DFT results

Q: What does r2SCAN+U give for NaYMnWO6 in P21, no. 4?
A: The electric field gradient (EFG) V_zz at manganese nuclei is 1.00 ×10²¹ V/m², the η of the EFG at Mn is 0.79, the magnitude of the Mn quadrupole coupling constant is 7.95 MHz, the max. NQR freq. (Mn) is 2.18 MHz, the electric field gradient (EFG) V_zz at tungsten nuclei is 6.65 ×10²¹ V/m² and the η of the EFG at W is 0.96.

Task: estimate the r²SCAN result for Ni14ZnGa in Amm2, no. 38.
Answer: free-carrier plasma frequency 4.91 eV, v_F,rms 3.13 ×10⁵ m/s, interconnect figure of merit ρλ 8.49 ×10⁻¹⁶ Ω m², lowest free-carrier plasma energy 4.59 eV, largest intraband plasma frequency 5.27 eV and product of bulk resistivity and mean free path (ρ_0λ) along the optimal axis 6.50 ×10⁻¹⁶ Ω m²

Task: estimate the r2SCAN+rVV10 with HSE06 band edges result for a carbon-for-antimony substitution in wurtzite InSb in P63mc, no. 186.
Answer: trap level E_t − E_v (0/-1) 0.03 eV and trap depth E_c − E_t (0/-1) 0.34 eV

Task: estimate the r²SCAN result for the 99Ru Mössbauer spectrum of Sc3RuPt2Ga3 in P-62m, no. 189.
Answer: isomer shift (IS) at the Ru site relative to Ru metal -0.37 mm/s, Ru quadrupole interaction eQV_zz 0.84 mm/s, electric field gradient (EFG) V_zz at ruthenium nuclei 10.8 ×10²¹ V/m² and η of the EFG at Ru 0.00

Task: estimate the r2SCAN+rVV10 shifted to the HSE06 gap result for PbOsCl6 in C2/c.
Answer: 589 nm refractive index for polarization 10° off the c-axis 2.04, index of refraction along b at a wavelength of 589 nm 2.19 and refractive index (589 nm, nearly ⊥ bc plane) 2.59

Task: estimate the r2SCAN+rVV10 and r2SCAN result for GaSiAsSe in P3m1, no. 156.
Answer: hole Fröhlich coupling constant 0.243, binding energy E_pol of a hole polaron 7.8 meV, hole polaron effective mass 0.33 mₑ and mean energy of the longitudinal polar phonons 32 meV

Q: What does r2SCAN+rVV10 give for C16H13ClN2O3 in Cc, no. 9?
A: The N 2p orbital occupancy per atom is 3.3, the mean energy of the filled nitrogen 2p states measured from the valence band edge is -5.04 eV, the Cl 3p orbital occupancy per atom is 5.1 and the mean energy of the filled chlorine 3p states measured from the valence band edge is -3.43 eV.

Q: What does r²SCAN give for Ti2O in Cmcm, no. 63?
A: The real part of the relative permittivity at 633 nm is -0.45 and the ε_2 at 633 nm is 21.